Simulation summary

IrMn [P4/mmm], +1.5% biaxial strain in the (001) plane by BEEF-vdW -> mean density of states in a window of roughly ±0.4 eV centred on EF 1.116 states/eV per atom, largest atomic spin magnetic moment 2.710 μ_B, MAE per atom (> 0 for easy axis) 1.135 meV/atom, volumetric magnetocrystalline anisotropy Kmc (positive for easy axis, negative for easy plane) 13.29 MJ/m³, orbital part of the moment on the most strongly magnetic element 0.087 μ_B, E_strain 5.204 meV/atom
Cu2BiF8 [#12] by rev-vdW-DF2 -> mean density of states in a window of roughly ±0.4 eV centred on EF 0.262 states/eV per atom, spin polarization near the Fermi level -26.69 %, largest atomic spin magnetic moment 0.810 μ_B
Sr2RuCdO6 [#12] by r2SCAN -> mean density of states in a window of roughly ±0.4 eV centred on EF 0.351 states/eV per atom, spin polarization near the Fermi level 97.75 %, largest atomic spin magnetic moment 1.227 μ_B
Ta2V2GeSi [P4mm], Nb substituting for Ta (next to 4 Ge and 1 Si), 1 in 8 by TPSS -> mean density of states in a window of roughly ±0.4 eV centred on EF 0.555 states/eV per atom